[r²SCAN+SOC] B2 CoFe [Pm-3m]: magnetic moment = 2.40 μB/atom [measured: saturation moment per atom 2.35 μB (CsCl type (B2), atomically ordered)]